monoclinic K$_2$SrMgCl$_6$ (P2$_1$/c, no. 14) / r2SCAN+rVV10 / unit cell volume 543.6 Å³ / number of atoms in the cell 20